## trigonal Ra3Rh2H12 (P-3m1, trigonal)
DFT-r2SCAN results
effective mass of conduction electrons within the a–b plane: 1.3 m0
conduction-band effective mass along c: 0.84 m0

## monoclinic Rb2ThMo3O12 (C2/c, monoclinic)
DFT-r2SCAN results
conduction-band effective mass along c: 2.4 m0

## CsK3H4 (I4/mmm)
r2SCAN+rVV10 results
effective mass of conduction electrons within the a–b plane: 0.54 m0
conduction-band effective mass along c: 0.52 m0

## monoclinic tin(II) metaphosphate (P2_1/c, monoclinic)
r2SCAN+rVV10 results
me* along [101]: 1.3 m0
me* along b: 1.8 m0
me* at 16° from [10−1]: 2.6 m0

## orthorhombic AgAlSnSe4 (Imma, orthorhombic)
DFT-r2SCAN results
electron mass parallel to the a-axis: 0.11 m0
conduction-band effective mass along c: 0.11 m0
me* along b: 0.23 m0

## monoclinic NaLi3Np2Se6 (C2/m, monoclinic)
DFT-r2SCAN results
effective electron mass at 17° to the ab-plane normal: 34 m0
me* along b: 41 m0

## monoclinic CsS2AtO8 (C2/m, monoclinic)
DFT-r2SCAN results
me* along b: 0.35 m0
effective electron mass at 9° to the ab-plane normal: 4.2 m0
effective electron mass at 9° to the a direction: 15 m0

## monoclinic Ba2SrCa3Te6 (C2/m, monoclinic)
r2SCAN+rVV10 results
electron mass 3° off the c-axis: 0.35 m0
me* along b: 0.36 m0
electron effective mass m* along a direction tilted 3° from the reciprocal axis a*: 0.43 m0

## rhombohedral Ba8RhP3Br4 (R-3m, rhombohedral)
r2SCAN+rVV10 results
effective mass of conduction electrons within the a–b plane: 1.1 m0
conduction-band effective mass along c: 0.84 m0

## monoclinic RbTl2InCl4 (P2/m, monoclinic)
r2SCAN+rVV10 results
me* along [101]: 0.30 m0
me* along b: 0.32 m0
me* along [10−1]: 1.1 m0

## tetragonal Mg4CdS5 (I-4m2, tetragonal)
DFT-r2SCAN results
effective mass of conduction electrons within the a–b plane: 0.29 m0
conduction-band effective mass along c: 0.33 m0

## La(SeO3)2 (P21/c)
DFT-r2SCAN results
me* along b: 8.5 m0
conduction-band effective mass along c: 15 m0

## C6H16BrN (P21)
r2SCAN+rVV10 results
me* along [101]: 0.81 m0
me* along b: 0.99 m0
me* at 2° from [10−1]: 1.1 m0

## monoclinic KCaMnCl5 (C2/c, monoclinic)
r2SCAN+U+rVV10 results
electron effective mass m* along a direction tilted 16° from the reciprocal axis a*: 1.3 m0
me* along b: 1.3 m0
electron mass 16° off the c-axis: 1.4 m0

## Pb3Bi2Te6 (R-3m)
r2SCAN+rVV10 results
effective mass of conduction electrons within the a–b plane: 0.31 m0
conduction-band effective mass along c: 0.97 m0

## orthorhombic BiMg2VO6 (Pnma, orthorhombic)
DFT-r2SCAN results
me* along b: 1.2 m0
conduction-band effective mass along c: 4.1 m0
electron mass parallel to the a-axis: 12 m0

## C10H21ClN2O (P21)
r2SCAN+rVV10 results
electron mass parallel to the a-axis: 2.1 m0
me* along b: 49 m0

## trigonal AcNiRhO6 (P312, trigonal)
r2SCAN+U results
effective mass of conduction electrons within the a–b plane: 6.8 m0

## orthorhombic barium orthoborate (Pnnm, orthorhombic)
DFT-r2SCAN results
conduction-band effective mass along c: 0.55 m0
electron mass parallel to the a-axis: 0.67 m0
me* along b: 0.79 m0

## P2Se (Pm)
r2SCAN+rVV10 results
me* along b: 0.46 m0
me* at 4° from [101]: 0.51 m0
effective electron mass at 24° to the a direction: 1.6 m0

## trigonal BaInIO6 (P312, trigonal)
DFT-r2SCAN results
effective mass of conduction electrons within the a–b plane: 0.51 m0
conduction-band effective mass along c: 0.63 m0

## triclinic Ca2Bi10O17 (P1, triclinic)
r2SCAN+rVV10 results
effective electron mass at 11° to the b* axis: 0.83 m0
effective electron mass at 2° to the a direction: 2.3 m0
effective electron mass at 4° to the ab-plane normal: 6.8 m0

## tetragonal potassium tetrafluoroaurate (I4/mcm, tetragonal)
DFT-r2SCAN results
effective mass of conduction electrons within the a–b plane: 8.2 m0
conduction-band effective mass along c: 2.5 m0

## orthorhombic KGdZnS3 (Cmcm, orthorhombic)
r2SCAN+rVV10 results
electron mass parallel to the a-axis: 0.97 m0
conduction-band effective mass along c: 2.0 m0
me* along b: 2.2 m0